Computed values

At the PET-OMat-S (machine-learned potential) level, CrW2CN2 (I4/mmm) shows a unit cell volume of 118.4 Å³ and a number of atoms in the cell of 12.
At the r2SCAN meta-GGA level, In4AlGaAs4Sb2 (C2/m) shows a unit cell volume (Z = 2) of 555.6 Å³ and a volume per atom of 23.15 Å³.
According to vdW-DF-cx, Mg2CdSn2S5 (I4/mmm) has a unit cell volume of 425.7 Å³ and a number of formula units Z of 2.
According to rSCAN, A15 vanadium-gallium (Pm-3n) has a unit cell volume (Z = 2) of 107.2 Å³.